Crystal	Symmetry	System	Method	Remark	Result
non-crystalline O-Ti (33.3 at.% Ti, balance O)	-	Bi incorporated on the Ti site (BiTi), site-averaged	hybrid DFT (HSE06)	this method failed its lab check; a learned potential made the glass	U_eff = E(q+1) + E(q−1) − 2E(q) at q = 0 -0.72 eV
orthorhombic Na₂Cd(PO₄)F	Pnma	-	DFT (r2SCAN)	-	Froehlich coupling parameter of the electron polaron 2.69; electron polaron binding energy Ep 153 meV; polaron mass for electrons 0.83 m_e; Frohlich coupling strength for holes 6.93; mean polar LO phonon energy 55 meV